Calculated properties

Formula & Symmetry & System & Method & Remark & Result & expt. \\
\hline
Zn5Ag2Pt & I4/mmm & - & r2SCAN & - & formation energy -0.2 eV/atom & - \\
Ni13Fe3 & P-6m2 & - & r2SCAN & - & bulk modulus 211 GPa & - \\
9R-cesium nickel fluoride(10-11) & - & terminated by Cs over F, from the bulk band edges & HSE06 & - & surface electron affinity 0.9 eV & - \\
Zr2Hf3N5 & I4/mmm & carbon at the nitrogen position (next to 1 Hf and 5 Zr), 1/25 substitution & r2SCAN+D3(BJ) & doubtful: it includes the strain energy of another functional's geometry & substitution energy 1.5 eV & - \\
SrKP & F-43m & - & WC & - & computed smallest direct gap 1.492 eV & - \\
InSe (indium monoselenide) & C2/m & - & r2SCAN+rVV10 & - & energy above hull 36 meV/atom; cohesive energy 3.29 eV/atom; density 5.41 g/cm³ & InSe (phase not stated): density 5.55 g/cm³ \\
La2CaS2F4 & I4/mmm & 600 K & r2SCAN & - & lattice thermal conductivity (a) 2.2 W/(m K); lattice thermal conductivity (b) 2.2 W/(m K); lattice thermal conductivity (c) 1.4 W/(m K) & - \\
SbP3O4F4 & P1 & - & rVV10 & - & formation energy -1.9 eV/atom & - \\
Mo8Cr2Ta & C2/m & - & PBEsol & - & volume 15 Å³/atom & - \\
D03 WTa3 & - & - & Eliashberg theory (on r2SCAN's linear response, with PBEsol's spin-orbit correction) & - & Sommerfeld coefficient γ in r2SCAN, with any correction for spin-orbit coupling 15.63 mJ/(mol K²); superconducting temperature by anisotropic Eliashberg theory in r2SCAN, with any correction for spin-orbit coupling 3.1 K; electron-phonon coupling λ 0.64; superconducting temperature by isotropic Eliashberg theory 3.0 K; spread of the superconducting gap over the Fermi surface in r2SCAN, with any correction for spin-orbit coupling 28 %; London penetration depth without defects in r2SCAN, with any correction for spin-orbit coupling 31 nm & - \\
Sc4Cu2Ga5 & P2/m & - & r2SCAN & - & field gradient Vzz (Cu) 5.38 ×10²¹ V/m²; field gradient's asymmetry (Cu) 0.63; quadrupole coupling size (Cu) 28.6 MHz; highest NQR line (Cu) 15.2 MHz & - \\
GaInCd2Ag2 & Pm & (001) biaxial strain, ε = +2.4% & optB88-vdW & - & density of states within about 0.2 eV of the Fermi level 0.327 states/eV per atom & - \\
MnW3B4 & Pmm2 & - & r2SCAN+SOC & - & orbital moments (spins along b, Mn) 0.094 μB; orbital moments (spins along a, Mn) 0.068 μB & - \\
Al2Li2SeS3 & Fmm2 & ordered P1 structure with 67% unlike-atom pairs & SOGGA11-X & - & computed band gap 5.7 eV & - \\
Fddd Sc2Se3(001) on F-43m BP(110) & - & - & r2SCAN+rVV10 & - & work of separation 0.38 J/m²; shortest distance across 2.13 Å; interface dipole -0.69 eV & - \\
FeAgBr5 & C2/c & - & r2SCAN+U+rVV10 & - & largest spin moment within a sphere 3.84 μB; best other order less best altermagnet -19 meV per magnetic atom & - \\